Calculated properties

crystal & symmetry & system & functional & formation enthalpy [eV per atom] & experimental value \\
\hline
orthorhombic Ca7UGe8 & Cmm2 & - & r2SCAN & -0.69 & - \\
monoclinic AgO & C2/m & - & PBE & -0.05 & Ag2O2 (P21/c): formation enthalpy = -5.8 kcal/mol (298 K) \\
trigonal Hf2ZrCN2 & P3m1 & - & PET-OMat-S (machine-learned potential) & -1.58 & - \\
cubic LuHfIr2 & Fm-3m & - & PBEsol & -0.85 & - \\
tetragonal BaMnFeAs2 & I-4m2 & - & r2SCAN & -0.79 & - \\
ZrTiAs & I4/mmm & - & r2SCAN & -1.10 & - \\
monoclinic SrBe4O5 & C2 & - & r²SCANh & -2.98 & - \\
2H-TaS2 & - & free-standing 2D crystal, thickness 1 layer & r²SCAN+D3(BJ)-ATM & -1.21 & - \\